Calculated properties

At the PBEsol level, PbInPd in Ima2, #46 shows a cell volume of 255.2 Å³ and a number of atoms in the cell of 12.
According to HSE06, In2CdBa2O6 in C2/m, #12 has a cell volume of 392.5 Å³ and a number of formula units Z of 2.
At the EAM (force field) level, NiPdPtCo in Pmmm, #47 shows a cell volume V of 51.46 Å³, a number of formula units Z of 1 and a volume per atom of 12.86 Å³.
At the r2SCAN level, RuLi2P2 in P4/mbm, #127 shows a unit cell volume of 138.3 Å³, a number of formula units Z of 2 and a volume per atom of 13.83 Å³.
According to r2SCAN, Au4SiP8 in I41/a has a unit cell volume of 987.5 Å³ and a number of atoms in the cell of 52.
At the MACE-MPA-0 (machine-learned potential) level, Na2TiCrSe4 in P2/m shows a unit cell volume of 172.0 Å³ and a number of atoms in the cell of 8.
At the r2SCAN+D3(BJ) level, Pt2S3Te in P3m1, #156 shows a volume of the conventional unit cell of 120.1 Å³ and a number of formula units Z of 1.
According to r2SCAN, Ga6RhCa2 in C2/m, #12 has a cell volume V of 336.6 Å³ and a number of atoms in the cell of 18.
According to rev-vdW-DF2, SnSTe in Pmna has a unit cell volume (12 atoms) of 356.7 Å³.
At the r2SCAN level, Pt3B in Pnma, #62 shows a unit cell volume of 212.5 Å³ and a number of atoms in the cell of 16.
According to PBE, Sn3S2Te in I4/mmm, #139 has a unit cell volume (12 atoms) of 333.2 Å³ and a volume per atom of 27.77 Å³.
At the PET-MAD-S 1.6 (machine-learned potential) level, Y2Au2Zn3 in C2/m shows a cell volume (Z = 2) of 274.1 Å³ and a volume per atom of 19.58 Å³.